First-principles data

* BeSe4TeZn4 (Imm2): DFT (PBEsol) lowest optical phonon at the zone centre (negative if imaginary) 46.08 cm⁻¹
* NbVW (P-3m1): DFT (r2SCAN) lowest optical phonon at the zone centre (negative if imaginary) 136.6 cm⁻¹
* La2MgSr (Pmm2): hybrid DFT (HSE06) lowest optical phonon at the zone centre (negative if imaginary) 36.27 cm⁻¹
* PZn2 (Fm-3m): PET-OMat-S (machine-learned potential) lowest optical phonon at the zone centre (negative if imaginary) 127.2 cm⁻¹
* Pb4PtS2Se3 (R3m): PET-OMat-S (machine-learned potential) lowest optical phonon at the zone centre (negative if imaginary) 19.23 cm⁻¹
* Ge2SSe3Sn2 (R3m), -1.5% uniaxial strain along [11-20]: DFT (r2SCAN) lowest optical phonon at the zone centre (negative if imaginary) 37.06 cm⁻¹
* Cd2GeO4 (I-42m): DFT (r2SCAN) lowest optical phonon at the zone centre (negative if imaginary) 88.52 cm⁻¹, mean electronic relative permittivity 3.481, long-wavelength refractive index (mean over directions) 1.866, birefringence (extraordinary less ordinary index) -0.038
* ruthenium metal: EAM (force field) lowest optical phonon at the zone centre (negative if imaginary) 159.4 cm⁻¹